ScAu$_4$In (Cmmm) by BLYP -> cell volume (Z = 2) 241.9 Å³
ScBiO$_4$ (Cmmm) by PBEsol -> unit cell volume 155.0 Å³, number of atoms in the cell 12
WAl (Cmmm) by PET-OMAD-S (machine-learned potential) -> unit-cell volume 60.22 Å³, number of atoms in the cell 4
Pb$_3$MgZnTe$_5$ (R3m) by r2SCAN -> unit cell volume (hexagonal axes, 30 atoms) 1026 Å³
Cu3(OH)2F4 (P21/c) by r2SCAN -> cell volume V 222.4 Å³, number of atoms in the cell 22
alpha-LiFeO2-type LiInO$_2$ by PBE+D3 -> conventional cell volume (16 atoms) 178.6 Å³
TiMoN (P4/nmm) by MACE-MPA-0 (machine-learned potential) -> cell volume V 69.89 Å³, number of atoms in the cell 6
C (Fd-3m) by r2SCAN -> unit cell volume 45.19 Å³, number of atoms in the cell 8